rhombohedral COTe [R3m] by HSE06+D3 (remark: doubtful: two programs disagree under rev-vdW-DF2) → unit cell volume (hexagonal axes, 9 atoms) 271.8 Å³, volume per atom 30.20 Å³